Calculated properties

r2SCAN predicts that CrMnFe2 (Immm) has a magnetic moment on the chromium atom of -2.48 μB, a magnetic moment on the manganese atom of 3.20 μB and a magnetic moment on the iron atom of 2.77 μB.

r²SCAN+rVV10 gives Na3Pu3Se8Sn (No. 166) a magnetic moment on the plutonium atom of 4.76 μB and a magnetic moment on the tin atom of 0.04 μB.

r²SCAN+U predicts that NbO24P6V5 (No. 1) has a magnetic moment on the niobium atom of 0.03 μB.

r²SCAN+U predicts that TlMnVF6 (C2) has a magnetic moment on the manganese atom of 4.27 μB and a magnetic moment on the vanadium atom of 1.55 μB.

r²SCAN+rVV10 gives C4H10Cl4O2W (No. 9) a magnetic moment on the tungsten atom of 1.00 μB.

r²SCAN+U gives K3PuO4(OH)2·2H2O (P21/c) a magnetic moment on the plutonium atom of 0.98 μB.

r²SCAN+U predicts that AcHfO6U (No. 163) has a magnetic moment on the uranium atom of 0.90 μB.

r²SCAN+U predicts that O20VZr9 (No. 1) has a magnetic moment on the vanadium atom of 0.80 μB.

r2SCAN gives NiRuSc6 (No. 139) a magnetic moment on the nickel atom of 0.63 μB and a magnetic moment on the ruthenium atom of 0.21 μB.

r2SCAN predicts that Pd2Y5Zn (No. 140) has a magnetic moment on the zinc atom of 0.04 μB.

r2SCAN predicts that CoCuPd6 (No. 225) has a magnetic moment on the cobalt atom of 2.29 μB and a magnetic moment on the palladium atom of 0.30 μB.

r2SCAN predicts that HfP4Sr2U (No. 10) has a magnetic moment on the uranium atom of 1.85 μB.